Computed values

Q: What does r2SCAN meta-GGA give for RhTe [P63/mmc, no. 194]?
A: The conventional cell volume (4 atoms) is 80.23 Å³.

Task: estimate the r2SCAN meta-GGA result for β′-MgAg.
Answer: conventional cell volume 35.92 Å³ and number of formula units Z 1

Task: estimate the r²SCAN+D3(BJ)-ATM result for MgHg2ZnS4 [R3m, no. 160].
Answer: conventional cell volume (hexagonal axes) 556.3 Å³, number of atoms in the cell 24 and volume per atom 23.18 Å³

Task: estimate the r2SCAN meta-GGA result for HfTiO4 [I41md, no. 109].
Answer: conventional cell volume 275.5 Å³, number of atoms in the cell 24 and volume per atom 11.48 Å³